Computed values

| compound | space group | theory | vibrational contribution to the entropy at 50 K [J/(mol K)] | vibrational contribution to the entropy at 100 K [J/(mol K)] | vibrational contribution to the entropy at 200 K [J/(mol K)] | vibrational contribution to the entropy at 298 K [J/(mol K)] | vibrational contribution to the entropy at 600 K [J/(mol K)] | vibrational contribution to the entropy at 1000 K [J/(mol K)] | lab value |
|---|---|---|---|---|---|---|---|---|---|
| MnTe6O13 | R-3 | r²SCAN+U | 48 | 144 | 326 | 472 | 776 | 1020 | - |
| h-BN | P63/mmc | r²SCAN+rVV10 | 0.6 | 2.6 | 8.2 | 14.4 | 33.4 | 53.6 | standard entropy 3.67 cal/(mol K) (α, 298 K) |
| neodymium sulfide (NdS2) | P2_1/c, monoclinic | r2SCAN meta-GGA | 8.7 | 29.4 | 66.3 | 92.7 | 142.8 | 180.3 | - |
| Sr3Te2Se | Immm, orthorhombic | r²SCAN+rVV10 | 41.4 | 112.2 | 205.2 | 263.4 | 366.6 | 442.8 | - |
| AuSe2O5 | C2/c, monoclinic | r²SCAN+rVV10 | 26.4 | 66.4 | 137.6 | 193.6 | 314.4 | 412.0 | - |
| barium calcium silver sulfide (Ba2CaAg2S4) | C2/m, monoclinic | r²SCAN+rVV10 | 50.4 | 132.3 | 258.3 | 341.1 | 494.1 | 607.5 | - |
| iridium fluoride (IrF3) | Fd-3m, cubic | r2SCAN meta-GGA | 10.0 | 28.4 | 63.6 | 92.4 | 153.6 | 202.4 | - |
| gallium selenide (GaSe) | C2/m, monoclinic | r²SCAN+rVV10 | 9.2 | 25.8 | 52.6 | 70.8 | 104.6 | 129.8 | GaSe (phase not stated): standard entropy 16.8 cal/(mol K) (298 K) |
| KAgCO3 | Ibca, orthorhombic | r2SCAN meta-GGA | 18.6 | 52.8 | 108.0 | 147.0 | 229.2 | 298.2 | - |
| Mg3In | P63/mmc | r2SCAN meta-GGA | 15.2 | 49.2 | 104.0 | 140.8 | 208.4 | 258.8 | - |
| α-In(IO3)3 | - | r2SCAN meta-GGA | 44 | 113 | 231 | 322 | 517 | 675 | - |
| calcium bismuth oxide (CaBiO3) | R3, rhombohedral | r2SCAN meta-GGA | 10.0 | 33.0 | 81.0 | 120.0 | 199.5 | 261.0 | - |
| intermetallic ScNbIr2Bi2 | Pmn2_1, orthorhombic | r2SCAN meta-GGA | 24.6 | 78.0 | 162.0 | 217.8 | 319.8 | 395.4 | - |
| sulvanite Cu3VS4 | - | r2SCAN meta-GGA | 21.6 | 67.2 | 154.4 | 220.0 | 350.4 | 450.4 | - |
| calcium lanthanum ruthenium oxide (Ca2LaRuO6) | P-1, triclinic | r2SCAN meta-GGA | 14 | 53 | 140 | 212 | 367 | 489 | - |
| hexagonal GeSb4Te7 | P-3m1, trigonal | r²SCAN+rVV10 | 110 | 265 | 456 | 572 | 780 | 932 | standard entropy 557.16 J/(mol K) (layered tetradymite-like, 298 K, silver-saturated, extrapolated from 455-505 K, EMF of galvanic cells) |